At the PBE level, tetragonal YInN$_2$ (I4$_1$/amd, No. 141) shows a unit cell volume (Z = 4) of 223.6 Å³ and a volume per atom of 13.98 Å³.

At the r2SCAN+SOC level, trigonal LaMgAg$_2$In$_2$ (P$\bar{3}$m1, No. 164) shows a conventional cell volume of 143.0 Å³, a number of formula units Z of 1 and a volume per atom of 23.83 Å³.

According to r2SCAN+rVV10+SOC, rhombohedral LaInSe$_2$ (R3m, No. 160) has a unit cell volume (hexagonal axes) of 378.5 Å³, a number of formula units Z of 3 and a volume per atom of 31.54 Å³.

According to r2SCAN, tetragonal CdPbGe$_2$P$_4$ (I$\bar{4}$, No. 82) has a unit cell volume of 384.3 Å³ and a number of formula units Z of 2.

According to optB86b-vdW, triclinic ordered Si$_{0.375}$Ge$_{0.625}$ (P1, No. 1) has a cell volume V of 163.8 Å³, a number of atoms in the cell of 8 and a volume per atom of 20.48 Å³.

At the r2SCAN level, tetragonal Cs$_3$AuCl$_2$ (I4/mmm, No. 139) shows a unit cell volume of 534.3 Å³ and a number of formula units Z of 2.

According to GFN1-xTB (tight binding), trigonal ordered Sn$_{0.5}$Ge$_{0.25}$Si$_{0.25}$ (P3m1, No. 156) has a unit cell volume of 110.6 Å³, a number of atoms in the cell of 4 and a volume per atom of 27.64 Å³.

At the r2SCAN level, cubic Be$_{32}$Se$_{31}$Br (P$\bar{4}$3m, No. 215) shows a conventional cell volume of 1107 Å³ and a number of formula units Z of 1.

At the PET-MAD-S 1.6 (machine-learned potential) level, AgCd2GaS4 (Pm) shows a cell volume V of 190.1 Å³, a number of formula units Z of 1 and a volume per atom of 23.76 Å³.

According to MACE-MPA-0 (machine-learned potential), tetragonal Ba$_5$Sb$_2$OTe (P4/mmm, No. 123) has a volume of the unit cell of 354.5 Å³, a number of formula units Z of 1 and a volume per atom of 39.39 Å³.

At the PET-MAD-S 1.6 (machine-learned potential) level, CsRbGeCl4 (I4mm) shows a unit-cell volume of 461.8 Å³, a number of formula units Z of 2 and a volume per atom of 32.98 Å³.

According to HSE06, orthorhombic Ag$_2$O$_3$ (Fdd2, No. 43) has a unit cell volume (40 atoms) of 507.6 Å³.

According to r2SCAN, tetragonal Hf$_4$FeIr$_3$ (I4/mmm, No. 139) (remark: doubtful) has a cell volume V of 273.7 Å³, a number of formula units Z of 2 and a volume per atom of 17.11 Å³.

According to PBEsol, tetragonal PbTiO$_3$ has a volume of the unit cell (5 atoms) of 62.90 Å³ and a volume per atom of 12.58 Å³.

At the r2SCAN+rVV10 level, K2IrCl6 (Fm-3m) shows a unit cell volume of 884.9 Å³ and a number of formula units Z of 4.

At the r2SCAN level, tetragonal ErPt$_5$Si (P4/mmm, No. 123) shows a unit cell volume (Z = 1) of 113.8 Å³.